{"formula": "Ag₂Au₃Zn₃", "sg": "#71", "xc": "PBEsol", "total spin moment per formula unit [μB]": 0.00}
{"formula": "BLiO₄Si", "sg": "#82", "xc": "r²SCAN+rVV10", "total spin moment [μB/formula unit]": 0.00}
{"formula": "BiCoF₂O₂", "sg": "#15", "xc": "PBE+U", "total magnetic moment [μB/formula unit]": 0.00}
{"formula": "211 MAX phase AlCTi₂", "xc": "PBEsol", "total magnetic moment [μB per formula unit]": 0.00}
{"formula": "Cr₂Se₄Zn", "sg": "#227", "xc": "RPBE", "total magnetic moment [μB/formula unit]": 6.00}
{"formula": "I₄O₁₀", "sg": "#2", "xc": "r²SCAN+rVV10", "total magnetic moment per formula unit [μB]": 0.00}
{"formula": "Ba₂O₆RuZn", "sg": "#225", "xc": "WC", "remark": "not the ground state", "net moment [μB/formula unit]": 1.96}
{"formula": "BaPaRb₂Se₄", "sg": "#10", "xc": "r²SCAN+rVV10", "magnetic moment per formula unit [μB]": 0.00}
{"formula": "GeNiPd", "sg": "#189", "xc": "r2SCAN", "net magnetic moment per f.u. [μ_B]": 0.00}
{"formula": "Fe6AlAsN2", "sg": "I-42m", "xc": "PBEsol", "remark": "another spin order may be lower", "magnetic moment [μB/formula unit]": 4.53}
{"formula": "FeLiO₆Pb₂", "sg": "#15", "xc": "HSE06", "remark": "not the ground state", "M_tot [μB per formula unit]": 5.0}
{"formula": "CaGa₂I₆", "sg": "#146", "xc": "r²SCAN+rVV10", "magnetic moment per formula unit [μB]": 0.00}
{"formula": "Co₄GePt", "sg": "#187", "xc": "PBEsol", "remark": "another spin order may be lower", "magnetic moment per formula unit [μB]": 5.50}
{"formula": "C₃TiZr₂", "sg": "#164", "xc": "r2SCAN", "M_tot [μB per formula unit]": 0.00}
{"formula": "orthorhombic BMn₂", "xc": "r2SCAN", "total spin moment per formula unit [μB]": 0.00}
{"formula": "Cr₂IP", "sg": "#31", "xc": "LDA", "total spin moment per formula unit [μB]": 0.00}
{"formula": "CrPd2Cu2", "sg": "C2/m", "xc": "r2SCAN", "total spin moment [μB per formula unit]": 0.00}
{"formula": "Te₃V₂", "sg": "#148", "xc": "PBEsol", "remark": "another spin order may be lower", "magnetic moment [μB/formula unit]": 3.97}
{"formula": "Ti2CuSb3", "sg": "P-4m2", "xc": "r2SCAN", "remark": "the magnetic order is undecided", "net magnetic moment [μB per formula unit]": 0.44}
{"formula": "Ni₂O₈PtU", "sg": "#65", "xc": "r²SCAN+U", "magnetic moment [μB per formula unit]": 4.00}
{"formula": "FeNaSe₂", "sg": "#119", "xc": "PBEsol", "remark": "not the ground state", "magnetic moment [μB/formula unit]": 1.59}
{"formula": "AsBaISr", "sg": "#186", "xc": "r2SCAN", "total magnetic moment [μB per formula unit]": 0.00}
{"formula": "Mo3Ag2Si5", "sg": "P4mm", "xc": "r2SCAN", "net moment [μB/formula unit]": 0.00}
{"formula": "B₆Co₂₀Mn₃", "sg": "#225", "xc": "r2SCAN", "net magnetic moment [μB per formula unit]": 37.58}